Computed values

Task: estimate the r2SCAN result for LaZnIn (P63mc) (remark: metallic, and in good metals electrons carry most of the heat).
Answer: ratio of bulk modulus to shear modulus 1.45, v<sub>l</sub> 4.10 km/s, shear wave velocity 2.45 km/s, average speed of sound 2.72 km/s, Debye temperature T<sub>D</sub> 274 K and lower limit of lattice thermal conductivity 0.57 W/(m K)

Task: estimate the r2SCAN result for orthorhombic TiCuNaS<sub>3</sub> (Pnma).
Answer: average Bader charge of Na 0.88 e, average Bader charge of Cu 0.44 e, average Bader charge of Ti 1.85 e and average Bader charge of S -1.06 e

Q: What does LDA give for monoclinic NiKCs<sub>3</sub>O<sub>4</sub> (Cm)?
A: The density of states N(E) averaged over approximately E<sub>F</sub> ± 0.4 eV is 0.652 states/eV per atom, the electron spin polarization in an energy window around E<sub>F</sub> is -79.77 % and the largest on-site spin moment is 0.867 μ_B.

Q: What does r2SCAN give for tetragonal IrIn<sub>2</sub>O<sub>6</sub> (P4<sub>2</sub>/mnm)?
A: The net magnetization per magnetic atom after relaxation of the spin directions is 0.00 μ_B.

Q: What does r2SCAN+U+rVV10 give for monoclinic Fe<sub>2</sub>MgKCl<sub>8</sub> (C2/m)?
A: The Mg quadrupolar coupling constant C<sub>Q</sub> (absolute value) is 2.07 MHz, the highest ν<sub>NQR</sub>(Mg) is 0.621 MHz, the iron electric field gradient (V<sub>zz</sub>) is -7.36 ×10²¹ V/m² and the Fe-site field-gradient asymmetry parameter is 0.40.

Task: estimate the the study of doping limits (r2SCAN, against HSE06's band edges) result for hexagonal Al<sub>2</sub>CaP<sub>2</sub> (P6<sub>3</sub>/mmc).
Answer: n-type doping limit below the CBM -0.128 eV and p-type Fermi level limit above E<sub>v</sub> -0.73 eV

Task: estimate the r2SCAN result for monoclinic Zn<sub>3</sub>V<sub>4</sub>Nb<sub>2</sub>C<sub>3</sub> (C2/c).
Answer: formation energy -0.49 eV atom⁻¹

Q: What does LDA give for tetragonal Cd<sub>2</sub>SPo (I-42d)?
A: The volume is 28.9 Å³ per atom.

Task: estimate the r2SCAN+rVV10 result for MgGa2Te4 (I-4) (at 600 K).
Answer: κ<sub>lat</sub> 2.0 W/(m K), κ<sub>lat</sub> without phonon-isotope scattering 2.0 W/(m K), κ<sub>L</sub> at 100 nm grain size 1.4 W/(m K), lattice thermal diffusivity 1.5 mm²/s, constant-volume volumetric heat capacity ρc_v 1.28 MJ/(m³ K) and heat-capacity-weighted anharmonic linewidth-to-frequency ratio in percent 2.3

Task: estimate the r2SCAN with HSE06 band edges result for a boron-on-tin substitution (BSn) in rutile SnO<sub>2</sub>.
Answer: zero-phonon transition energy for electron capture by the q = 0 defect 1.26 eV, Franck–Condon shift for electron capture at charge 0 0.79 eV, mean phonon energy of the q → q − 1 electron-capture transition with q = 0 64 meV, Huang–Rhys factor (lower bound) for electron capture in the 0 charge state 12.4 and classical electron capture barrier ΔE<sub>b</sub> (initial charge 0) 0.07 eV

Q: What does PBEsol give for orthorhombic Au<sub>5</sub>Pd (Cmmm)?
A: The lowest zone-center optical phonon frequency (negative if imaginary) is 78.73 cm⁻¹.

Q: What does r2SCAN give for a defect pair of a fluorine-on-carbon substitution and a nitrogen-on-carbon substitution (FC–NC) in 4H-SiC?
A: The metastable trap level E<sub>t</sub> − E<sub>v</sub> (3+/2+) is 0.14 eV, the metastable trap level E<sub>t</sub> − E<sub>v</sub> (2+/+) is 2.02 eV and the metastable trap level E<sub>t</sub> − E<sub>v</sub> (+/0) is 1.56 eV.

Q: What does HSE06+D3 give for a sheet of trigonal TiZr<sub>2</sub>Se<sub>6</sub> (P-31m) (1L)?
A: The cleavage energy is 0.26 J/m2.

Task: estimate the r2SCAN+rVV10 result for Sr2RhGa (R3m).
Answer: rhodium electric field gradient (V<sub>zz</sub>) 3.80 ×10²¹ V/m², Rh-site field-gradient asymmetry parameter 0.00, gallium electric field gradient (V<sub>zz</sub>) 9.80 ×10²¹ V/m², Ga-site field-gradient asymmetry parameter 0.00, Ga quadrupolar coupling constant C<sub>Q</sub> (absolute value) 40.5 MHz and highest ν<sub>NQR</sub>(Ga) 20.3 MHz

Q: What does r2SCAN give for orthorhombic Pt<sub>5</sub>Rh<sub>2</sub>Ni (Fmmm)?
A: The net magnetic moment μ is 0.64 Bohr magnetons per atom.

Q: What does r2SCAN give for sodalite-type Al<sub>6</sub>Ca<sub>4</sub>O<sub>13</sub>?
A: The ε(0) is 6.4.

Q: What does r2SCAN+rVV10 give for monoclinic MoMgO<sub>4</sub> (C2/c)?
A: The dE_g/dP is -57.0 meV/GPa, the calculated dE_g/d ln V is 2.35 eV, the calculated direct-gap volume deformation potential a<sub>V</sub> is 2.33 eV and the bulk modulus of elasticity is 41.2 GPa.

Task: estimate the r2SCAN result for tetragonal SnAlSc<sub>6</sub> (P4/mmm).
Answer: formation energy -0.38 eV atom⁻¹

Task: estimate the r2SCAN result for orthorhombic SnTa<sub>6</sub>Ti (Amm2).
Answer: DOS at E<sub>F</sub> 1.00 per eV per atom

Q: What does HSE06 give for orthorhombic CuSbOSe (Aem2)?
A: The calculated minimum direct band gap is 1.54 eV, the calculated SOC-corrected band gap is 1.36 eV and the calculated smallest direct gap including spin–orbit coupling (SOC) is 1.50 eV.

Q: What does HSE06 give for CuGaSi2O6 (R3)?
A: The m<sub>e</sub>* is 0.37 m_e.

Q: What does r2SCAN give for cubic Ru<sub>7</sub>Zr<sub>4</sub>As<sub>6</sub> (Im-3m)?
A: The imaginary part of the interband dielectric function at 3 eV is 28 and the imaginary part of the interband dielectric function at 5 eV is 10.

Q: What does PET-OMAD-S (machine-learned potential) give for Al3As2Sb (Cmc21) (remark: without LO-TO splitting)?
A: The highest phonon wavenumber at q = 0 (without LO–TO splitting) is 359 cm⁻¹.

Task: estimate the PET-OMat-S (machine-learned potential) result for tetragonal RhNi<sub>2</sub>Cr (P4/mmm).
Answer: stiffness matrix element C44 150.5 GPa, isotropic Poisson ratio (VRH) 0.268, speed of sound (longitudinal, polycrystalline) 5.951 km/s, speed of sound (shear waves, polycrystal) 3.351 km/s and Debye temperature Θ<sub>D</sub> from the average sound velocity 485.1 K